Task: estimate the BEEF-vdW result for La4Sn3Ge (space group Cm) (remark: doubtful: it includes the strain energy of another functional's geometry).
Answer: ΔE$_{mix}$ vs. Cmcm LaSn and Cmcm LaGe 18.19 meV atom⁻¹